First-principles data

orthorhombic Pd6CoAl2 (space group Fmmm, #69) was studied in PBEsol, where its electronic DOS in a window of about ±0.4 eV centered on the Fermi energy equals 0.761 states/eV per atom, its spin polarization near E_F equals -53.23 % and its maximum local spin moment equals 1.736 μB. monoclinic CsNpV2O8 (space group C2/m, #12) was studied in r2SCAN+U, where its distance to the convex hull equals 15 meV per atom and its density ρ equals 4.10 g cm⁻³. Within r2SCAN+rVV10, a-Ge35Te35Se30 (remark: a learned potential made the glass) is found to have a density ρ of 4.934 g cm⁻³, an E of 21.512 GPa, a mean coordination number ⟨r⟩ of 2.700, an average bond length of 2.539 Å and a formation energy per atom of -0.058 eV/atom. triclinic C16H12MnN2O4 (space group P-1, #2) was studied in r2SCAN+rVV10, where its distance to the convex hull equals 219 meV per atom, its cohesive energy of the solid equals 5.28 eV/atom and its density ρ equals 1.78 g cm⁻³. SrBi2Ta2O9(100) [Cmc21]/CaSnO3(010) [Pnma] was studied in r2SCAN+rVV10, where its ideal work of separation (W_sep) equals 2.16 J/m^2, its shortest film–substrate distance equals 2.04 Å and its interface dipole potential equals 1.73 eV. Within r2SCAN, tetragonal CoSi4 (space group P4/mmm, #123) (elements: metals) is found to have a lowest antisite pair formation energy of 2.54 eV. Within rMS-RPBEl, triclinic Ag2Hg2P2Se5S3 (space group P1, #1) (remark: doubtful: it includes the strain energy of another functional's geometry) is found to have an E_mix (ref. AgHgPS4 and AgHgPSe4, both Pc) of 1.295 meV per atom. orthorhombic Ti6Ir5Cu (space group Cmmm, #65) was studied in r2SCAN, where its real permittivity ε′ at 633 nm equals 4.3 and its imaginary permittivity ε″ at 633 nm equals 20.